DFT results

r²SCAN run on AlTcN2 in C2, No. 5 finished: density = 5.65 g/cm³, cohesive energy = 5.37 eV/atom, states at Fermi level = 0.249 per eV per atom
r²SCAN+U run on KU2O6 in P4mm, No. 99 finished: density = 6.69 g/cm³
r²SCAN run on Li2Tl in Cmcm, No. 63 finished: density = 6.38 g/cm³, energy above competing phases = -8 meV/atom, cohesive energy = 2.02 eV/atom, states at Fermi level = 0.27 per eV per atom
r²SCAN+U run on Lu24YCu23O72 in P-1, No. 2 finished: density = 8.70 g/cm³, energy above competing phases = 91 meV/atom
r²SCAN+rVV10 run on amorphous Hf21.5Si13.3Al4.3O30.4N30.4 (remark: a learned potential made the glass) finished: density = 7.15 g/cm³
r²SCAN+rVV10 run on amorphous Hf73Y20Al7 oxide (remark: a learned potential made the glass) finished: density = 8.328 g/cm³, Young's modulus = 153 GPa, mean coordination of the cations = 6.32, mean bond length = 2.135 Å, formation energy = -3.74 eV/atom
r²SCAN run on AlSe (aluminum monoselenide) in P63/mmc, No. 194 finished: density = 3.38 g/cm³, energy above competing phases = 3 meV/atom, cohesive energy = 3.91 eV/atom
r²SCAN+rVV10 run on Ga2Sb2Te5 in P-3m1 finished: density = 6.42 g/cm³, energy above competing phases = 114 meV/atom, cohesive energy = 2.81 eV/atom, states at Fermi level = 0.37 per eV per atom
HSE06 run on BaGa2PbO6 in R-3, No. 148 finished: density = 6.228 g/cm³, mean distance to the nearest neighbour = 2.053 Å, lattice constant a = 5.318 Å, lattice constant c = 18.94 Å, mean distance from the Ga site to its 3 nearest neighbours = 1.959 Å
r²SCAN run on Mg2WN3 in C2/c, No. 15 finished: density = 6.44 g/cm³
r²SCAN+U run on Ac2CuMnO6 in C2/m, No. 12 finished: density = 9.09 g/cm³
r²SCAN run on La3CuGeSe7 in P63 finished: density = 5.88 g/cm³, energy above competing phases = -47 meV/atom, cohesive energy = 4.75 eV/atom
r²SCAN+rVV10 run on amorphous Si29.5Al7.2B3.2O31.3N28.9 (remark: a learned potential made the glass) finished: density = 2.777 g/cm³, Young's modulus = 161.744 GPa, mean coordination of the cations = 3.975, mean bond length = 1.708 Å, formation energy = -1.979 eV/atom
r²SCAN run on Na3Bi(BO3)2 in P21/c, No. 14 finished: density = 4.54 g/cm³, energy above competing phases = 12 meV/atom, cohesive energy = 5.03 eV/atom
r²SCAN run on SnSi in Amm2 finished: density = 4.489 g/cm³, mean distance to the nearest neighbour = 2.487 Å, mean distance from Si to its 4 nearest neighbours = 2.545 Å
a learned potential run on amorphous Ge35Sb7Te31.9S26.1 finished: density = 4.581 g/cm³, number density = 33.234 atoms/nm³, mean coordination = 2.852
r²SCAN run on NaSr3SbO6 in C2/c, No. 15 finished: density = 5.02 g/cm³, energy above competing phases = 117 meV/atom, cohesive energy = 4.84 eV/atom
r²SCAN run on Ta2Re7 in P-3m1, No. 164 finished: density = 19.92 g/cm³, mean distance to the nearest neighbour = 2.670 Å, lattice constant a = 4.429 Å, lattice constant c = 8.172 Å, mean distance from the Ta site to its 8 nearest neighbours = 2.700 Å
r²SCAN run on YMgAu in P-62m, No. 189 finished: density = 7.58 g/cm³, energy above competing phases = -35 meV/atom, cohesive energy = 3.82 eV/atom, states at Fermi level = 0.70 per eV per atom
r²SCAN run on Tm2Mn12InSn11 in P-6m2, No. 187 finished: density = 7.92 g/cm³, energy above competing phases = 4 meV/atom, states at Fermi level = 0.56 per eV per atom
r²SCAN+U run on La3ScO6 in Cmc21, No. 36, treated as non-magnetic finished: density = 5.68 g/cm³
r²SCAN run on Ti4Si3C in Pm-3m, No. 221 finished: density = 4.008 g/cm³, mean distance to the nearest neighbour = 2.461 Å, lattice constant a = 4.922 Å, mean distance from C to its 6 nearest neighbours = 2.461 Å, mean distance from Si to its 6 nearest neighbours = 2.461 Å
HSE06 run on CsRbGe2F6 in Pm, No. 6 finished: density = 3.508 g/cm³, mean distance to the nearest neighbour = 2.075 Å, lattice constant a = 5.112 Å, lattice constant b = 6.031 Å, lattice constant c = 7.677 Å, β of the conventional cell = 107.2 °
r²SCAN run on CsTe2O6 in R-3m, No. 166 finished: density = 5.69 g/cm³, energy above competing phases = -99 meV/atom, cohesive energy = 3.77 eV/atom
r²SCAN run on V8Zn in I4/mmm, No. 139 finished: density = 6.47 g/cm³
HSE06+D3 run on CsErCdTe3 in Cmcm, No. 63 finished: density = 6.39 g/cm³, energy above competing phases = -18 meV/atom; vs measured: density = 6.016 g/cm³ (orthorhombic, X-ray density)
r²SCAN+rVV10 run on Ac2GaN3 in Cmc21, No. 36 finished: density = 8.87 g/cm³, energy above competing phases = 104 meV/atom, cohesive energy = 5.30 eV/atom
HSE06 run on SiGe3S4Se4 in P1, No. 1 finished: density = 3.643 g/cm³, mean distance to the nearest neighbour = 2.236 Å, lattice constant a = 6.184 Å, lattice constant b = 6.188 Å, lattice constant c = 8.264 Å, mean distance from Ge to its 4 nearest neighbours = 2.299 Å
GGA-PBEsol run on PbSn5S6 in C2/m, No. 12 finished: density = 5.731 g/cm³, mean distance to the nearest neighbour = 2.853 Å, lattice constant a = 7.066 Å, lattice constant b = 12.23 Å, lattice constant c = 7.065 Å, β of the conventional cell = 109.5 °
r²SCAN run on BaSrCu2S3 in P21, No. 4 finished: density = 4.68 g/cm³, cohesive energy = 4.36 eV/atom
r²SCAN+rVV10 run on WRh3As5 in P21/c finished: density = 9.73 g/cm³, energy above competing phases = 123 meV/atom, cohesive energy = 4.96 eV/atom, states at Fermi level = 0.36 per eV per atom
r²SCAN run on Mg3NbO5 in C2/m, No. 12 finished: density = 4.20 g/cm³, energy above competing phases = 168 meV/atom, cohesive energy = 5.64 eV/atom